Simulation summary

PBEsol gives MoRu (P-6m2) a unit cell volume of 28.62 Å³ and a number of formula units Z of 1.

bond-order (force field) predicts that cubic cadmium(II) selenide (F-43m) has a unit cell volume of 220.8 Å³ and a number of formula units Z of 4.

r²SCAN+rVV10 predicts that GdBi₃O₆ (Pnna) has a unit cell volume (80 atoms) of 1337 Å³.

HSE06 predicts that InB₃As₂SbP (Pm) has a unit cell volume (8 atoms) of 150.6 Å³.

r²SCAN predicts that CaMgIn (Pnma) has a unit cell volume of 329.6 Å³ and a number of formula units Z of 4.

r²SCAN gives SnGeSiC7 (Cm) a unit cell volume of 192.7 Å³, a number of formula units Z of 2 and a volume per atom of 9.635 Å³.

r²SCAN gives Cs₄NaPbNS₃ (P-1) a unit cell volume of 2159 Å³ and a number of formula units Z of 6.

SevenNet-0 (machine-learned potential) gives wolframite-type indium orthotantalate a unit cell volume (Z = 2) of 150.4 Å³.

PBEsol predicts that NbTaW (Imma) has a unit cell volume (Z = 4) of 213.7 Å³.

LDA predicts that SbTaCl₈ (P2) has a unit cell volume of 260.1 Å³ and a number of atoms in the cell of 10.

r²SCAN+rVV10 predicts that C11H14ClNO3S (P-1) has a unit cell volume of 600.8 Å³, a number of atoms in the cell of 62 and a volume per atom of 9.690 Å³.

r²SCAN predicts that fcc metallic silver has a unit cell volume of 69.21 Å³ and a number of atoms in the cell of 4.

PBEsol predicts that YCoNi₃Sn₆ (Cm) has a unit cell volume (Z = 2) of 413.8 Å³.

PBEsol gives Mn2AlGa (P4/mmm) a unit cell volume of 50.96 Å³ and a number of formula units Z of 1.

PET-OMAD-S (machine-learned potential) gives InAl₃Sb₄ (R3m) a unit cell volume (hexagonal axes) of 729.5 Å³, a number of formula units Z of 3 and a volume per atom of 30.40 Å³.

r²SCAN predicts that RbGaS₂ (C2/c) has a unit cell volume (Z = 16) of 1697 Å³ and a volume per atom of 26.51 Å³.

B3LYP gives tetragonal dizinc titanate a unit cell volume of 310.8 Å³ and a number of atoms in the cell of 28.

r²SCAN predicts that Mg₂CdZn₂Se₅ (I-4m2) has a unit cell volume of 506.1 Å³ and a number of formula units Z of 2.

r²SCAN+U gives fergusonite YNbO4 (C2/c) a unit cell volume of 295.4 Å³, a number of formula units Z of 4 and a volume per atom of 12.31 Å³.

r²SCAN+D3(BJ) gives Nb2SnSe6 (P-3m1) a unit cell volume of 210.3 Å³ and a number of formula units Z of 1.

SevenNet-0 (machine-learned potential) predicts that WSiC₂ (P-4m2) has a unit cell volume of 46.07 Å³, a number of atoms in the cell of 4 and a volume per atom of 11.52 Å³.

EAM (force field) gives Fe3Ag (Pm-3m) a unit cell volume (4 atoms) of 55.03 Å³ and a volume per atom of 13.76 Å³.

r²SCAN+D3(BJ) predicts that C6Cl4BrNO (P21) has a unit cell volume (Z = 2) of 457.5 Å³.

PET-OMAD-S (machine-learned potential) gives LaPdIn (P-6m2) (remark: doubtful: it relaxed to a cell whose proportions differ from the given one's by over 8%) a unit cell volume of 70.90 Å³ and a number of atoms in the cell of 3.